Simulation summary

| compound | symmetry | measured | functional | result |
|---|---|---|---|---|
| C₁₄H₁₂N₂O₄ | #2 | - | r2SCAN+rVV10 shifted to the HSE06 gap | real part of the refractive index at 589 nm with the electric field 29° off the a axis 1.51; index of refraction at 589 nm for light polarized almost perpendicular to the ac-plane 1.93; n(589 nm) at 34° from c 2.12 |
| C₆H₁₂CuN₂O₄ | #14 | - | r2SCAN+rVV10 shifted to the HSE06 gap | n(589 nm) at 43° from c 1.58; refractive index along the b axis at 589 nm 1.61; real part of the refractive index at 589 nm with the electric field 42° off the a axis 1.74 |
| SrCr(PO₄)₂ | #2 | - | r2SCAN+U shifted to the HSE06 gap | real part of the refractive index at 589 nm with the electric field 29° off the a axis 1.82; n(589 nm) at 14° from c 2.07; n (λ = 589 nm, E at 34° to b) 2.31 |
| KTlHgSnTe₄ | #23 | - | r2SCAN+rVV10 shifted to the HSE06 gap | index of refraction along a at a wavelength of 589 nm 4.76; refractive index along the b axis at 589 nm 3.23; index of refraction along c at a wavelength of 589 nm 3.70 |
| Pb2MgTeO6 | R-3 | - | r2SCAN shifted to the HSE06 gap | refractive index at 589 nm (E ⊥ c) 2.27; index of refraction along c at a wavelength of 589 nm 2.28 |
| RbErS₂ | #166 | - | r2SCAN+rVV10 shifted to the HSE06 gap | refractive index at 589 nm (E ⊥ c) 2.26; index of refraction along c at a wavelength of 589 nm 2.17 |
| In3CrS6 | R3 | - | r2SCAN shifted to the HSE06 gap | refractive index at 589 nm (E ⊥ c) 3.12; index of refraction along c at a wavelength of 589 nm 3.15 |
| KCuTcCl₆ | #163 | - | r2SCAN+rVV10 shifted to the HSE06 gap | refractive index at 589 nm (E ⊥ c) 1.06; index of refraction along c at a wavelength of 589 nm 1.90 |
| hexagonal LaBr₃ | - | LaBr3 (P63/m): refractive index = 2.05 (Ce-doped) | r2SCAN+rVV10 shifted to the HSE06 gap | refractive index at 589 nm (E ⊥ c) 2.06; index of refraction along c at a wavelength of 589 nm 2.11 |
| KCdPS₄ | #11 | - | r2SCAN+rVV10 shifted to the HSE06 gap | n(589 nm) at 29° from c 2.23; refractive index along the b axis at 589 nm 2.26; real part of the refractive index at 589 nm with the electric field 12° off the a axis 2.36 |
| BiAlCl₆ | #14 | - | r2SCAN shifted to the HSE06 gap + SOC | real part of the refractive index at 589 nm with the electric field 34° off the a axis 1.89; refractive index along the b axis at 589 nm 1.94; n(589 nm) at 38° from c 1.96 |
| C₆H₄Ag₂N₈ | #33 | - | r2SCAN+rVV10 shifted to the HSE06 gap | index of refraction along a at a wavelength of 589 nm 2.20; refractive index along the b axis at 589 nm 1.72; index of refraction along c at a wavelength of 589 nm 2.14 |
| Y2Ag3BiSe6 | C2/m | - | r2SCAN shifted to the HSE06 gap | real part of the refractive index at 589 nm with the electric field 15° off the a axis 3.67; n(589 nm) at 26° from c 3.91; refractive index along the b axis at 589 nm 4.01 |
| NiFe(PO4)2 | R3 | - | r2SCAN+U shifted to the HSE06 gap | refractive index at 589 nm (E ⊥ c) 1.69; index of refraction along c at a wavelength of 589 nm 2.20 |
| Ac2MgSnO6 | P21/c | - | r2SCAN shifted to the HSE06 gap | refractive index (589 nm, nearly ⊥ ab plane) 2.00; refractive index along the b axis at 589 nm 2.01; real part of the refractive index at 589 nm with the electric field 8° off the a axis 2.02 |
| Ca4Bi2O | P21/m | - | r2SCAN shifted to the HSE06 gap + SOC | refractive index (589 nm, nearly ⊥ ab plane) 3.53; real part of the refractive index at 589 nm with the electric field 8° off the a axis 3.66; refractive index along the b axis at 589 nm 3.81 |
| LuPaO₄ | #123 | - | r2SCAN shifted to the HSE06 gap | refractive index at 589 nm (E ⊥ c) 2.22; index of refraction along c at a wavelength of 589 nm 2.17 |
| CaLaFeTiO₆ | #7 | - | r2SCAN+U shifted to the HSE06 gap | n(589 nm) at 45° from c 2.29; refractive index along the b axis at 589 nm 2.30; real part of the refractive index at 589 nm with the electric field 10° off the a axis 2.31 |
| AgIn₂PSe₂ | #119 | - | r2SCAN+rVV10 shifted to the HSE06 gap | refractive index at 589 nm (E ⊥ c) 2.96; index of refraction along c at a wavelength of 589 nm 3.13 |
| Na2PbTeSe | Cmcm | - | r2SCAN+rVV10 shifted to the HSE06 gap | index of refraction along a at a wavelength of 589 nm 4.12; refractive index along the b axis at 589 nm 2.81; index of refraction along c at a wavelength of 589 nm 3.71 |
| Cs₂WO₄ | #62 | - | r2SCAN shifted to the HSE06 gap | index of refraction along a at a wavelength of 589 nm 1.75; refractive index along the b axis at 589 nm 1.75; index of refraction along c at a wavelength of 589 nm 1.74 |
| K₂NaH₂Cl | #123 | - | r2SCAN shifted to the HSE06 gap | refractive index at 589 nm (E ⊥ c) 1.61; index of refraction along c at a wavelength of 589 nm 1.64 |
| Cs₂NaSc₃F₁₂ | #166 | - | r2SCAN shifted to the HSE06 gap | refractive index at 589 nm (E ⊥ c) 1.43; index of refraction along c at a wavelength of 589 nm 1.48 |
| KGaPo2 | I4/mcm | - | r2SCAN shifted to the HSE06 gap + SOC | refractive index at 589 nm (E ⊥ c) 2.74; index of refraction along c at a wavelength of 589 nm 3.60 |